First-principles data

| formula | space group | functional | result |
|---|---|---|---|
| SiAs4Se8 | F-43m | r²SCAN+rVV10 and r²SCAN | Frohlich constant for electrons 0.474; electron polaron binding energy 10 meV; e⁻ polaron eff. mass 0.23 m₀; Fröhlich polaron coupling constant for holes 0.809; polaron binding energy E$_p$ (holes) 18 meV; m$_{pol}$ (holes) 0.67 m₀ |
| CsLi2Cl3 | Pbcn | r²SCAN+rVV10 and r²SCAN | Frohlich constant for electrons 3.82; electron polaron binding energy 96 meV; e⁻ polaron eff. mass 1.0 m₀; Fröhlich polaron coupling constant for holes 9.88; mean longitudinal optical phonon energy 24 meV |